Computed values

r²SCAN run on Sc3Ta3Ru10B4 [Amm2] finished: E_above_hull = 3 meV per atom, cohesive energy = 6.82 eV/atom, DOS(E_F) = 0.61 per eV per atom, band-structure Sommerfeld coefficient γ_band = 28.6 mJ/(mol K²), theoretical density = 10.65 g/cm3, formation energy E_f calculated with spin–orbit coupling (SOC) = -0.642 eV/atom
r2SCAN+U run on Li2NiRhO4 [P2/m, no. 10] finished: E_above_hull = 2 meV per atom, DOS(E_F) = 0.30 per eV per atom, band-structure Sommerfeld coefficient γ_band = 5.60 mJ/(mol K²), theoretical density = 5.51 g/cm3